| formula | symmetry | theory | volume per atom [Å³ per atom] |
|---|---|---|---|
| Cu2In4LuY | Amm2 | hybrid DFT (HSE06) | 21.3 |